DFT results

Q: What does PET-OMAD-S (machine-learned potential) give for AlKSe2 [I4/mcm, #140]?
A: The c44 is 14.13 GPa, the ν (Hill average) is 0.235, the longitudinal wave velocity of the polycrystalline aggregate is 3.653 km/s, the shear sound speed (polycrystalline) is 2.151 km/s and the Debye temperature derived from elastic moduli is 241.8 K.